* HfNbSb (#59): DFT-r2SCAN quadrupole coupling size (Nb) 34.4 MHz, highest NQR line (Nb) 5.56 MHz, field gradient Vzz (Sb) 4.29 ×10²¹ V/m², field gradient's asymmetry (Sb) 0.47, quadrupole coupling size (Sb) 56.3 MHz, highest NQR line (Sb) 16.2 MHz
* C13H16F3NO (#2): r2SCAN+rVV10 quadrupole coupling size (N) 3.72 MHz, highest NQR line (N) 3.17 MHz